{"formula": "β-Si3N4", "case": "nearest-neighbor Si_N–Si_N pair", "xc": "HSE", "remark": "Si_N–Si_N(-4) may not be converged; some electrons of Si_N–Si_N(-4) may be the host's own; shallow levels aren't counted", "lowest stable charge state [e]": -4}